{"compound": "Ca4RhAu3", "space_group": "R-3m", "method": "r2SCAN meta-GGA", "width of hyperbolic range [eV]": 0.00, "mean interband ε2 from 800 to 2500 nm": 22}
{"compound": "Fe5B12N12S5", "space_group": "C2/m", "system": "(001) surface", "method": "r2SCAN meta-GGA", "surface energy [J/m²]": 0.06}
{"compound": "Ti4GeC2Bi", "space_group": "P-6m2, No. 187", "method": "r2SCAN meta-GGA", "calculated band gap with spin-orbit coupling [eV]": 0.00}
{"compound": "YOI/In2Se3-oct bilayer", "method": "r2SCAN+rVV10 with HSE06 band edges", "electron barrier from the lower sheet into the upper [eV]": 2.95}
{"compound": "Ca3BN3", "space_group": "P4/mmm", "system": "self-trapped hole", "method": "r2SCAN meta-GGA", "remark": "no self-trapped carrier was found", "trapping energy [eV]": 0.00}
{"compound": "La2Bi2Ti3O12 (lanthanum bismuth titanium oxide)", "space_group": "Fmm2, No. 42", "method": "r2SCAN meta-GGA", "formation energy [eV per atom]": -2.99}
{"compound": "La2CuAu3Zn4 intermetallic", "space_group": "P-4m2, No. 115", "method": "r2SCAN meta-GGA", "interband ε2 (3 eV)": 5.8, "interband ε2 (5 eV)": 7.3}
{"compound": "amorphous Al37Sr30B27Si6 oxide", "method": "r2SCAN with HSE06's shift", "remark": "a learned potential made the glass", "calculated Tauc gap [eV]": 5.898, "refractive index at 633 nm": 1.626}